Formula, Symmetry, Theory, "Unit cell volume (hexagonal axes, Z = 3) [Å³]"
PbMn13SeS13, R3, HSE, 1551